crystal, space group, case, method, result
SrSnP, P4/nmm, -, HSE06 + spin-orbit coupling, σaa/τ at zero doping and T = 300 K 530 ×10¹⁸ per Ω m s; σaa/τ at zero doping and T = 600 K 530 ×10¹⁸ per Ω m s; σaa/τ at zero doping and T = 900 K 530 ×10¹⁸ per Ω m s; intrinsic c-axis conductivity per unit relaxation time (σc/τ) at room temperature 71 ×10¹⁸ per Ω m s; intrinsic c-axis conductivity per unit relaxation time (σc/τ) at T = 600 K 70 ×10¹⁸ per Ω m s; intrinsic c-axis conductivity per unit relaxation time (σc/τ) at T = 900 K 69 ×10¹⁸ per Ω m s
LuAgV2Te4, P21/m, -, DFT (r2SCAN), largest local moment 2.59 Bohr magnetons; Js 0.00 T; magnetic energy difference ΔE = E_other − EFM (lowest-energy other order) -75 meV per magnetic atom
Cu2B2SeS3, C2, "(30-1) surface, ending in S over Cu, from the bulk band edges", hybrid DFT (HSE06), E_vac − E_CBM 3.3 eV
Pt12Si5, I4/m, -, DFT (r2SCAN), "abs. cross section per particle volume (small sphere in water, 400–700 nm) 15 μm²/μm³; abs. cross section per particle volume (small sphere in water, 700–1350 nm) 4.5 μm²/μm³"
Ag2InAlTe4, I-4, absolute temperature 300 K, r2SCAN+rVV10, median free path of the heat carriers 82 nm; median group velocity of heat-carrying phonons 1.5 km/s; median τ of heat-carrying phonons 54 ps
ordered inverse spinel dizinc titanate, -, "titanium 2p core state, reference: titanium, in space group 194", DFT (r2SCAN), EB referred to the valence-band maximum (VBM) 455.59 eV; chemical shift of the core level 1.79 eV; core-level shift excluding final-state screening 0.04 eV; final-state contribution to the core-level shift 1.75 eV
La2PdAuO6, R-3, -, PBEsol+DMFT, largest long-lived d-shell local moment in the paramagnetic state 0.086 Bohr magnetons; highest instantaneous on-site magnetic moment of the d electrons 1.129 Bohr magnetons; quasiparticle mass enhancement 1.031
KSbI4, C2/m, -, r2SCAN+rVV10 shifted to the HSE06 gap, theoretical E_onset − Eg 0.27 eV; threshold energy for direct absorption of 10 per micrometer 2.76 eV; α_dir(589 nm) 0.00 per μm; limiting efficiency of a 0.5-micrometre-thick solar cell based on the direct absorption spectrum 14.3 %
usovite (Ba2CaMgAl2F14), -, absolute temperature 300 K, DFT (r2SCAN), median free path of the heat carriers 14 nm; median group velocity of heat-carrying phonons 2.3 km/s; median τ of heat-carrying phonons 5.1 ps
Mg2ZnN2, C2/m, mobile electrons, HSE06 + spin-orbit coupling, thermoelectric power (TEP) at room temperature with doping of 1e+18 per cubic centimetre -308 uV/K; thermoelectric power (TEP) at room temperature with doping of 1e+19 per cubic centimetre -132 uV/K; thermoelectric power (TEP) at room temperature with doping of 1e+20 per cubic centimetre -36 uV/K
Mg5BiSb2, Immm, -, r2SCAN+rVV10, modulus of the antimony nuclear quadrupole coupling e²Qq/h 152 MHz; highest ν_NQR(Sb) 44.3 MHz
SrCaSF2, P4/mmm, "SL with (m, n) = (2, 2)", DFT-PBEsol, mean clamped-ion dielectric constant 3.878; mean long-wavelength refractive index 1.969; signed birefringence (nε − nω) -0.166